DFT (r2SCAN) run on LiLa4AuO8 (Cmmm) finished: Vzz(Li) = 0.34 ×10²¹ V/m², EFG asymmetry parameter η at the Li site = 0.00, unsigned quadrupole coupling constant (QCC) of Li = 0.325 MHz, highest nuclear quadrupole resonance frequency of lithium = 0.163 MHz
DFT (r2SCAN) run on CrSbS (P213) finished: Vzz(Cr) = 0.128 ×10²¹ V/m², EFG asymmetry parameter η at the Cr site = 0.00, unsigned quadrupole coupling constant (QCC) of Cr = 0.464 MHz, highest nuclear quadrupole resonance frequency of chromium = 0.232 MHz, Vzz(Sb) = 57.6 ×10²¹ V/m², EFG asymmetry parameter η at the Sb site = 0.00
DFT (r2SCAN) run on trigonal Al₂Am₆SiS₁₄ (P3) finished: Vzz(Si) = -0.53 ×10²¹ V/m², EFG asymmetry parameter η at the Si site = 0.00
r2SCAN+rVV10 run on rhombohedral MgGeTe₂ (R3̄m) finished: Vzz(Mg) = -0.04 ×10²¹ V/m², EFG asymmetry parameter η at the Mg site = 0.00, unsigned quadrupole coupling constant (QCC) of Mg = 0.193 MHz, highest nuclear quadrupole resonance frequency of magnesium = 0.058 MHz, Vzz(Ge) = 0.94 ×10²¹ V/m², EFG asymmetry parameter η at the Ge site = 0.00
r2SCAN+U+rVV10 run on monoclinic Cs₂WCl₄F₂ (C2/m) finished: Vzz(Cl) = 12.7 ×10²¹ V/m², EFG asymmetry parameter η at the Cl site = 0.11, unsigned quadrupole coupling constant (QCC) of Cl = 25.1 MHz, highest nuclear quadrupole resonance frequency of chlorine = 12.6 MHz, Vzz(F) = 7.43 ×10²¹ V/m², EFG asymmetry parameter η at the F site = 0.76
r2SCAN+rVV10 run on monoclinic SbNS (P2₁/c) finished: Vzz(Sb) = -31.1 ×10²¹ V/m², EFG asymmetry parameter η at the Sb site = 0.64, unsigned quadrupole coupling constant (QCC) of Sb = 409 MHz, highest nuclear quadrupole resonance frequency of antimony = 115 MHz, Vzz(N) = -11.4 ×10²¹ V/m², EFG asymmetry parameter η at the N site = 0.02
r2SCAN+U run on monoclinic K₃CaCe₂O₆ (C2/m) finished: Vzz(Ca) = 2.89 ×10²¹ V/m², EFG asymmetry parameter η at the Ca site = 0.04, unsigned quadrupole coupling constant (QCC) of Ca = 2.85 MHz, highest nuclear quadrupole resonance frequency of calcium = 0.610 MHz
r2SCAN+rVV10 run on Cs2SiOS2 (P-1) finished: Vzz(Si) = 3.66 ×10²¹ V/m², EFG asymmetry parameter η at the Si site = 0.23, Vzz(O) = 6.55 ×10²¹ V/m², EFG asymmetry parameter η at the O site = 0.75, unsigned quadrupole coupling constant (QCC) of O = 4.05 MHz, highest nuclear quadrupole resonance frequency of oxygen = 1.12 MHz